DFT results

CuAlS2 (P-4m2) was studied in DD-r2SCANH with spin-orbit coupling, where its computed band gap equals 3.17 eV. In experiments on CuAlS2 (chalcopyrite, I-42d), the band gap is 3.5 eV (direct). Within HSE06+SOC, holes in Cs2GeSe4 (C2/m) is found to have a highest power factor over relaxation time (300 K) of 8.7 ×10¹⁰ W/(m K² s), a highest power factor over relaxation time (600 K) of 16 ×10¹⁰ W/(m K² s) and a highest power factor over relaxation time (900 K) of 19 ×10¹⁰ W/(m K² s). MnOs4Co2Pd (I4/mmm) was studied in r2SCAN (remark: doubtful: it relaxed to a cell whose proportions differ from the given one's by over 8%), where its lowest optical phonon at the zone centre (negative if imaginary) equals -119.4 cm⁻¹. Within r2SCAN, YTiO3Br (C2/m) is found to have a distance to the next valence band of 0.00 eV. Within r2SCAN, non-crystalline HfO2–TiO2–La2O3 (52.3 mol% HfO2, 34.1 mol% TiO2, 13.6 mol% La2O3) (remark: a learned potential made the glass) is found to have a static dielectric constant of 22.829. Cs3RbAu2AsP (Pm) (cell parameters taken from Cs3KAu2AsP) was studied in r2SCAN (remark: doubtful), where its mean electronic relative permittivity equals 6.263 and its long-wavelength refractive index (mean over directions) equals 2.503. Within r2SCAN+U, Sr12CoMo11O48 (C2) (remark: the magnetic order is undecided) is found to have a magnetic moment of 0.04 μB/atom. CaSn3S4 (Pm) was studied in HSE06, where its computed least direct gap equals 0.91 eV, its computed band gap with spin-orbit coupling equals 0.70 eV and its computed least direct gap with spin-orbit coupling equals 0.84 eV. Within r2SCAN+U, Sr3V5O12 (Ia-3d) is found to have a density of 4.57 g/cm³ and an energy above competing phases of 32 meV/atom. Ca2CuP2 (C2/m) was studied in r2SCAN, where its states at the Fermi level per eV per atom of its element (Ca 3d) equals 0.095, its states at the Fermi level per eV per atom of its element (Cu 3d) equals 0.011 and its states at the Fermi level per eV per atom of its element (P 3p) equals 0.031. Within r2SCAN, Pd3Ag2Au (P2_1/m) is found to have a states at the Fermi level of 0.52 per eV per atom. P-3m1 Ag2F(10-10) on I-43m Li3NbO4(100) was studied in r2SCAN+rVV10 with HSE06 band edges (remark: this method failed a lab check: a barrier's change between two metals on one substrate), where its electron barrier equals 2.70 eV and its hole barrier equals 2.78 eV. CaNiAlSi2 (I-4m2) was studied in r2SCAN, where its field gradient Vzz (Ca) equals 0.17 ×10²¹ V/m², its field gradient's asymmetry (Ca) equals 0.00, its quadrupole coupling size (Ca) equals 0.170 MHz, its highest NQR line (Ca) equals 0.037 MHz, its field gradient Vzz (Ni) equals -0.49 ×10²¹ V/m² and its field gradient's asymmetry (Ni) equals 0.00. A Te substitutional on Sb in half-Heusler ZrRhSb was studied in DD-RSH-CAM (remark: further charges may be stable), where its transition level above valence band (+1/0) equals 1.33 eV and its transition level below conduction band (+1/0) equals 0.05 eV. Tl3W2Cl9 (P63/mmc) was studied in HSE06, where its computed least direct gap equals 2.93 eV. Within r2SCAN, La6Mg5Sb (Cmmm) is found to have an interband ε2 (3 eV) of 10 and an interband ε2 (5 eV) of 4.7.